Calculated properties

## Ba₂CrNbS₆ (space group C2/m)
r2SCAN shifted to the HSE06 gap results
computed excess of the optical onset over the energy gap: 0.12 eV
threshold energy for direct absorption of 10 per micrometer: 1.80 eV
direct absorption coefficient at 589 nm: 32 per μm
η_max of an ideal 0.5 μm thick solar cell (direct transitions only): 29.6 %

## KNa₄CuO₂Se (space group P4/mmm)
r2SCAN results
m_e* (DOS): 0.77 m₀
effective conduction band density of states (300 K): 1.7e+19 per cm³
CB1–CB2 separation: 2.03 eV
effective mass of holes: 7.4 m₀
m_dh*: 9.3 m₀
effective DOS N_v (T = 300 K): 7.1e+20 per cm³

## YScGa₃ (space group Cmcm)
r2SCAN results
remark: metallic, and in good metals electrons carry most of the heat
bulk/shear modulus ratio: 1.38
longitudinal sound velocity: 5.39 km/s
transverse elastic wave velocity v_t: 3.27 km/s
mean acoustic wave velocity: 3.61 km/s
Debye temperature (Θ_D): 393 K
minimum lattice contribution to the thermal conductivity: 0.88 W/(m K)

## RuGaCl₆ (space group R3̄)
SevenNet-l3i5 (machine-learned potential) results
ΔH_f: -0.68 eV/atom